Calculations on ZrICl in Pm, no. 6 with r2SCAN+rVV10 yield a cell volume (6 atoms) of 168.2 Å³.
With rSCAN, we obtain for intermetallic CdYAuGa in F-43m, no. 216 a cell volume (16 atoms) of 329.0 Å³.
With r2SCAN meta-GGA, we obtain for intermetallic MgSc3Zn in Cmcm, no. 63 a cell volume of 430.4 Å³ and a number of atoms in the cell of 20.
With DFT (PBEsol), we obtain for C3Si in Pmma, no. 51 a cell volume of 63.67 Å³, a number of atoms in the cell of 8 and a volume per atom of 7.958 Å³.